Crystal  Symmetry  Method  Result
Zr6PtCu  Pm-3  hybrid DFT (HSE06)  cell volume (Z = 1) 161.2 Å³
HgTa3S6  Cmcm  DFT (r2SCAN)  cell volume (40 atoms) 878.4 Å³